Calculated properties

When ScIn3N4 (Pm-3m) is calculated with PET-OMAD-S (machine-learned potential), the average linear thermal expansion coefficient at 300 K is 10.47 10⁻⁶/K, the Grüneisen parameter at 300 K is 2.032, the Cp at 300 K is 169.52 J/(mol K) and the entropy at 298.15 K is 179.44 J/(mol K).
When CsRb3Br4 (Pm-3m) is calculated with DFT (PBEsol), the average linear thermal expansion coefficient at 300 K is 40.76 10⁻⁶/K, the Grüneisen parameter at 300 K is 1.684, the Cp at 300 K is 210.00 J/(mol K) and the entropy at 298.15 K is 446.08 J/(mol K).
When YAgSe2 (P3m1) (element: Ag) is calculated with PBEsol, harmonic, the edge ratio ν_high/ν_low of the lowest-frequency vibrational band gap calculated with PBEsol (1 if no gap opens) is 1, the ZPE (PBEsol) is 22.7 meV atom⁻¹, the phonon entropy at 298 K calculated with the PBEsol functional is 167.6 J/(mol K), the constant-volume heat capacity at 298 K (PBEsol, harmonic approximation) is 96.4 J/(mol K), the phonon band centre of the Ag sublattice (DFT-PBEsol) is 78 cm^-1 and the DFT-PBEsol per-axis ⟨u²⟩^(1/2) of Ag at T = 298 K is 0.147 Å.
We ran PBEsol, harmonic, at constant volume on ScSb (P6_3/mmc) (element: Sc) and found that its constant-volume heat capacity at 298 K (PBEsol, harmonic approximation) is 47.4 J/(mol K).
When LaTcPO (P4/nmm) is calculated with PET-MAD, quasi-harmonic to first order, at constant pressure (on a structure that the potential relaxed and DFT didn't), the heat capacity at constant pressure at 300 K by a learned potential is 88.4 J/(mol K).
When Al3Cu (Pm-3m) is calculated with DFT (PBEsol), the average linear thermal expansion coefficient at 300 K is 21.09 10⁻⁶/K, the Grüneisen parameter at 300 K is 2.432, the Cp at 300 K is 96.92 J/(mol K) and the entropy at 298.15 K is 124.88 J/(mol K).
When RuCu (P-6m2) is calculated with DFT (PBEsol), the entropy at 298.15 K is 67.50 J/(mol K).
When In4As3Sb (P3m1) is calculated with PET-OMAD-S (machine-learned potential), the wavenumber of the lowest-lying optical phonon at the Brillouin zone centre (negative if imaginary) is 29.57 cm^-1, the average linear thermal expansion coefficient at 300 K is 4.334 10⁻⁶/K, the linear thermal expansivity normal to the c-axis at 300 K is 5.921 10⁻⁶/K, the αc at 300 K is 1.159 10⁻⁶/K, the Grüneisen parameter at 300 K is 0.479 and the Cp at 300 K is 191.84 J/(mol K).
When InGa2P3 (I-4m2) is calculated with PET-OMAD-S (machine-learned potential), the wavenumber of the lowest-lying optical phonon at the Brillouin zone centre (negative if imaginary) is 65.82 cm^-1, the average linear thermal expansion coefficient at 300 K is 4.863 10⁻⁶/K, the Grüneisen parameter at 300 K is 0.624, the Cp at 300 K is 133.80 J/(mol K) and the entropy at 298.15 K is 175.02 J/(mol K).
We ran DFT (PBEsol) on theta-Al2Cu (I4/mcm) and found that its average linear thermal expansion coefficient at 300 K is 14.80 10⁻⁶/K, its linear thermal expansivity normal to the c-axis at 300 K is 12.17 10⁻⁶/K, its αc at 300 K is 20.04 10⁻⁶/K, its Grüneisen parameter at 300 K is 1.824, its Cp at 300 K is 70.92 J/(mol K) and its entropy at 298.15 K is 84.42 J/(mol K). Measurements on Al2Cu (I4/mcm) find a linear thermal expansion coefficient of 16.1 10⁻⁶/K and a heat capacity of 73.56 J/(mol K) (290 to 373 K, mean over 17-100 C).
We ran PET-OMAD-S (machine-learned potential) on rhombohedral Bi (R-3m) and found that its wavenumber of the lowest-lying optical phonon at the Brillouin zone centre (negative if imaginary) is 64.01 cm^-1, its average linear thermal expansion coefficient at 300 K is 10.79 10⁻⁶/K, its Grüneisen parameter at 300 K is 0.910, its Cp at 300 K is 24.89 J/(mol K) and its entropy at 298.15 K is 54.98 J/(mol K). In experiments on it, the linear thermal expansion coefficient is 13.5 10⁻⁶/K, the Grüneisen parameter is 1.14 (298 K, from measured expansion, compressibility, heat capacity), the heat capacity is 25.5 J/(mol K) (near room temperature) and the standard entropy is 13.56 cal/(mol K) (rhombohedral).
We ran r2SCAN with the coupling to phonons on LaPt (Cmcm) and found that its linear specific heat coefficient at the r2SCAN level is 4.91 mJ/(mol K²). Measurements on it find a Sommerfeld coefficient of 6 mJ/(mol K²).
When Na2MnTeO6 (R3) is calculated with harmonic phonons (r2SCAN+U, with PBE+U's Born charges), the mean phonon wavenumber at the r²SCAN+U level is 383 cm^-1, the maximum phonon frequency ω_max calculated with r²SCAN+U is 708 cm^-1, the r2SCAN+U ZPE is 71.2 meV atom⁻¹ and the r2SCAN+U harmonic constant-volume heat capacity at 298 K is 185 J/(mol K).
We ran DFT (PBEsol) on TlBiS2 (R-3m) (at 2 GPa) and found that its wavenumber of the lowest-lying optical phonon at the Brillouin zone centre (negative if imaginary) is 49.11 cm^-1, its average linear thermal expansion coefficient at 300 K is 14.50 10⁻⁶/K, its Grüneisen parameter at 300 K is 1.559, its Cp at 300 K is 97.92 J/(mol K) and its entropy at 298.15 K is 172.88 J/(mol K).
We ran PBEsol+DMFT at 600 K on CaYTi2O6 (Imm2) (double counting: following, kelvin: 600) and found that its share of the density of states projected onto magnetic ions at the poorer gap edge in dynamical mean-field theory (0 if there is no gap or a wide band sets it) is 0.0 % and its electronic heat capacity coefficient by DMFT is 17 mJ/(mol K²).
When Heusler NbRu2Al (at 9 GPa) is calculated with PET-OMAD-S (machine-learned potential), the wavenumber of the lowest-lying optical phonon at the Brillouin zone centre (negative if imaginary) is 223.2 cm^-1, the average linear thermal expansion coefficient at 300 K is 5.607 10⁻⁶/K, the Grüneisen parameter at 300 K is 1.697, the Cp at 300 K is 89.76 J/(mol K) and the entropy at 298.15 K is 96.72 J/(mol K).
When chalcopyrite AgGaS2 (I-42d) is calculated with DFT (PBEsol), the wavenumber of the lowest-lying optical phonon at the Brillouin zone centre (negative if imaginary) is 34.81 cm^-1, the average linear thermal expansion coefficient at 300 K is 5.510 10⁻⁶/K, the Grüneisen parameter at 300 K is 0.665, the Cp at 300 K is 91.16 J/(mol K) and the entropy at 298.15 K is 136.08 J/(mol K). In experiments on AgGaS2 (I-42d), the linear thermal expansion coefficient is 3.33 10⁻⁶/K (chalcopyrite, 301 K, average over axes, X-ray powder diffraction), the heat capacity is 97.6 J/(mol K) (292 K) and the standard entropy is 145.1 J/(mol K) (298 K, EMF).
When SnSi7 (R3m) is calculated with PET-OMAD-S (machine-learned potential), the wavenumber of the lowest-lying optical phonon at the Brillouin zone centre (negative if imaginary) is 49.28 cm^-1, the average linear thermal expansion coefficient at 300 K is 1.886 10⁻⁶/K, the Grüneisen parameter at 300 K is 0.276, the Cp at 300 K is 166.80 J/(mol K) and the entropy at 298.15 K is 185.76 J/(mol K).
We ran PBEsol, harmonic on ThSb (Fm-3m) and found that its maximum lattice vibrational frequency at the PBEsol level is 162 cm^-1, its GGA-PBEsol frequency of the leading phonon instability (negative, 0 if absent) is 0 cm^-1, its lowest Γ-point optical phonon frequency (PBEsol, negative if imaginary) is 162 cm^-1, its constant-volume heat capacity at 298 K (PBEsol, harmonic approximation) is 48.6 J/(mol K), its phonon band centre of the Sb sublattice (DFT-PBEsol) is 127 cm^-1 and its DFT-PBEsol per-axis ⟨u²⟩^(1/2) of Sb at T = 298 K is 0.093 Å.
We ran PBEsol, quasi-harmonic to first order, at constant pressure, with the electrons' part, if any on BaPd5P3 (Cmcm) and found that its constant-pressure heat capacity at 300 K calculated with PBEsol is 217.8 J/(mol K).
We ran DFT (PBEsol) on ScAlGaN3 (P3m1) and found that its Cp at 300 K is 113.46 J/(mol K), its entropy at 298.15 K is 94.62 J/(mol K) and its direction-averaged n(0) is 2.831.
When NaCl is calculated with DFT (PBEsol), the average linear thermal expansion coefficient at 300 K is 38.09 10⁻⁶/K, the Grüneisen parameter at 300 K is 1.650, the Cp at 300 K is 50.54 J/(mol K) and the entropy at 298.15 K is 71.98 J/(mol K). In the lab, NaCl (Fm-3m) shows a linear thermal expansion coefficient of 39.6 10⁻⁶/K (halite, 298 K), a Grüneisen parameter of 1.57 (at the Debye temperature), a heat capacity of 51.4 J/(mol K) (298 K) and a standard entropy of 72.38 J/(mol K) (298 K).
When CoSeI (Pmmn) is calculated with PBEsol+DMFT at 600 K, the share of the density of states projected onto magnetic ions at the poorer gap edge in dynamical mean-field theory (0 if there is no gap or a wide band sets it) is 0.0 % and the electronic heat capacity coefficient by DMFT is 3.6 mJ/(mol K²).
When half-Heusler MgPtSb is calculated with DFT (LDA), the wavenumber of the lowest-lying optical phonon at the Brillouin zone centre (negative if imaginary) is 141.0 cm^-1, the average linear thermal expansion coefficient at 300 K is 10.82 10⁻⁶/K, the Grüneisen parameter at 300 K is 1.805, the Cp at 300 K is 72.81 J/(mol K) and the entropy at 298.15 K is 107.43 J/(mol K).